[r²SCAN] Sc2CoRu [Fm-3m, No. 225]: unscreened free-carrier plasma energy ħω_p = 4.02 eV, minimum unscreened ħω_p over polarizations = 3.92 eV, lowest plasmon frequency = 11.48 eV, solar absorptivity of the opaque material = 45 %, visible transmittance T_vis at a film thickness of 10 nm = 31 %, average interband contribution to Im(ε) in the 800–2500 nm range = 32